Calculated properties

NbIr(100) [P4/mmm] on a Bi$_{2}$O$_{2}$Te(101) [I4/mmm] substrate, lattice match 3 by r2SCAN+rVV10 with HSE06 band edges (remark: this method failed a lab check: a barrier's change between two metals on one substrate) => hole barrier 0.924 eV
NiTi on a-SiO$_{2}$ by r2SCAN with HSE06 band edges (remark: a learned potential made the glass; doubtful) => hole barrier 5.369 eV
a-BeO deposited on GaN by r2SCAN with hybrid band edges (remark: a learned potential made the glass) => hole barrier 2.047 eV
Ti$_{3}$Sn on a-Al$_{2}$O$_{3}$ by r2SCAN with HSE06 band edges (remark: a learned potential made the glass; doubtful) => hole barrier 4.73 eV
ZnZr on a-ZrO$_{2}$ by r2SCAN with HSE06 band edges (remark: a learned potential made the glass; doubtful) => hole barrier 4.121 eV
crystalline PtTa on a-ZrO$_{2}$ by r2SCAN with HSE06 band edges (remark: a learned potential made the glass; doubtful) => hole barrier 3.695 eV
a-B$_{0.6}$Dy$_{0.4}$O$_{0.91}$N$_{0.39}$ deposited on 4H-SiC by r2SCAN with hybrid band edges (remark: a learned potential made the glass; 4f levels left out) => hole barrier 1.685 eV
Ta3Y on amorphous HfO2 by r2SCAN with HSE06 band edges (remark: a learned potential made the glass; doubtful) => hole barrier 4.50 eV
crystalline Ag$_{3}$Nb on a-HfO$_{2}$, with 4.5 interfacial O atoms per nm² by r2SCAN with HSE06 band edges (remark: a learned potential made the glass; doubtful) => hole barrier 3.418 eV
crystalline Re$_{3}$Al on a-ZrO$_{2}$, with 4.5 interfacial O atoms per nm² by r2SCAN with HSE06 band edges (remark: a learned potential made the glass; doubtful) => hole barrier 3.673 eV
Sc$_{3}$Nb on a-Al$_{2}$O$_{3}$ by r2SCAN with HSE06 band edges (remark: a learned potential made the glass; doubtful) => hole barrier 4.939 eV
crystalline Ir$_{3}$Nb on a-ZrO$_{2}$, with 2 interfacial O atoms per nm² by r2SCAN with HSE06 band edges (remark: a learned potential made the glass; doubtful) => hole barrier 3.111 eV